r²SCAN run on Sc-Ni-Zn compound Sc7Ni3Zn2 (C2/m) finished: unit-cell volume (48 atoms) = 858.2 Å³, volume per atom = 17.88 Å³
SevenNet-l3i5 (machine-learned potential) run on AlB2-type niobium diboride finished: cell volume V = 28.15 Å³, number of atoms in the cell = 3
r²SCAN+D3(BJ)-ATM run on Zr4InC2S (P-6m2) finished: cell volume (Z = 1) = 134.5 Å³
HSE run on ZrGeF6 (Fm-3m) finished: volume of the unit cell = 618.9 Å³, number of formula units Z = 4
MACE-MPA-0+D3(BJ) (machine-learned potential) run on tungsten molybdenum sulfide (WMo2S6) (Cm) finished: volume of the unit cell = 316.8 Å³, number of atoms in the cell = 18
HSE run on SrCa3La2Sb2O12 (P1) finished: unit-cell volume = 277.0 Å³, number of formula units Z = 1, volume per atom = 13.85 Å³
PET-OMat-S (machine-learned potential) run on SnSi7C8 (R3m) finished: conventional cell volume (hexagonal axes) = 536.1 Å³, number of formula units Z = 3, volume per atom = 11.17 Å³
GGA-PBEsol run on ordered AgSnSi1.5Ge0.5Te4 (C2/m) finished: conventional cell volume = 812.2 Å³, number of atoms in the cell = 32
PET-OMat-S (machine-learned potential) run on NbCu8 (I4/mmm) finished: unit cell volume = 229.2 Å³, number of formula units Z = 2
r²SCAN run on strontium gallium nitride (Sr6GaN5) (P6_3/mcm) finished: unit cell volume = 500.6 Å³, number of formula units Z = 2
r²SCAN+rVV10 run on zirconium disulfide (ZrS2) (R-3m) finished: cell volume V (hexagonal axes, 9 atoms) = 210.4 Å³
r²SCAN run on K2Ge2O5 (R3) finished: cell volume (hexagonal axes) = 844.0 Å³, number of formula units Z = 6